Simulation summary

| Compound | Space group | Method | Result | lab value |
|---|---|---|---|---|
| InAgCaF$_6$ | P4$_2$nm | DFT (r2SCAN) | Debye temperature 252 K; minimum lattice thermal conductivity 0.71 W/(m K) | - |
| zinc-blende CdS | - | r2SCANh | Debye temperature 220 K | CdS (hexagonal, P63mc): Debye temperature = 215 K |